Calculated properties

Be3ZnPo4 in I-42m | r2SCAN | εs 10.9
Cs2KAl3F12 (cesium potassium aluminum fluoride) in R-3m | r2SCAN | εs 6.9